rhombohedral CaIn2S4 [R3m, no. 160] by PET-OMAD-S+D3(BJ) (machine-learned potential) -> unit cell volume (hexagonal axes, Z = 3) 513.5 Å³
Li3VO4 [Pmn21] by r2SCAN+D3 -> unit cell volume 164.0 Å³, number of atoms in the cell 16
monoclinic VW2S4 [C2/m, no. 12] by PET-OMat-S (machine-learned potential) -> unit cell volume (Z = 2) 226.4 Å³
monoclinic Sn3S2Se4 [Cm, no. 8] by PET-OMat-S+D3(BJ) (machine-learned potential) -> unit cell volume 446.4 Å³, number of atoms in the cell 18, volume per atom 24.80 Å³
orthorhombic Ti2O3 [Pbcn, no. 60] by DFT-PBEsol -> unit cell volume (20 atoms) 198.8 Å³
SrHgHf2O6 [R32] by DFT (r2SCAN) -> unit cell volume (hexagonal axes, Z = 3) 401.1 Å³, volume per atom 13.37 Å³
orthorhombic LaCo2SiN [Cmcm, no. 63] by DFT (r2SCAN) -> unit cell volume 276.2 Å³, number of atoms in the cell 20, volume per atom 13.81 Å³
Rb2SrZn2Se2S2 [Cm] by DFT-PBEsol -> unit cell volume (Z = 2) 490.1 Å³, volume per atom 27.23 Å³
monoclinic GaBiSe [P2_1/m, no. 11] by r2SCAN+rVV10 -> unit cell volume (Z = 2) 177.7 Å³
tetragonal Li3Ni2CuSi2 [P-4m2, no. 115] by DFT (r2SCAN) -> unit cell volume (8 atoms) 89.04 Å³
La2MgIr4Si3 [P-4m2] by DFT (r2SCAN) -> unit cell volume (Z = 1) 180.5 Å³
TaSiC2 [P-4m2] by DFT-PBE -> unit cell volume (Z = 1) 50.09 Å³
orthorhombic Sc2IrCoGa4 [Amm2, no. 38] by DFT-PBEsol -> unit cell volume (Z = 2) 252.5 Å³
RaI4 [P-1] by DFT-PBEsol -> unit cell volume (10 atoms) 425.4 Å³, volume per atom 42.54 Å³
triclinic Pb3ZrO5 [P-1, no. 2] by r2SCAN+rVV10 -> unit cell volume 320.2 Å³, number of atoms in the cell 18, volume per atom 17.79 Å³
tetragonal CsNaTe [P4/nmm, no. 129] by DFT-PBEsol -> unit cell volume 234.1 Å³, number of atoms in the cell 6